Zn4GeSiO8 (I-4), +2.4% shear strain between [001] and [100] by HSE06@PBE -> calculated band gap 4.22 eV
ErSCl (No. 59) by r2SCAN+rVV10 (remark: 4f levels left out) -> calculated band gap 3.23 eV
Y6TaNbO14 (No. 12) by hybrid DFT (HSE06) -> calculated band gap 4.54 eV
antifluorite K2Te by hybrid DFT (HSE06) -> calculated band gap 2.91 eV
ScNbOs2 (Fm-3m) by DFT (r2SCAN) -> calculated band gap 0.00 eV
KAu2 (Fd-3m), no spin by DFT (r2SCAN) -> calculated band gap 0.00 eV
SiGe (R3) by DFT (PBEsol) -> calculated band gap 0.31 eV [experiment: Si0.5Ge0.5 (alloy, amorphous): optical gap 1.45 eV (film, hydrogenated a-Si,Ge:H, about 50 at.% Ge, glow discharge, Tauc plot)]
ZrNbC (No. 160) by revPBE -> calculated band gap 0.00 eV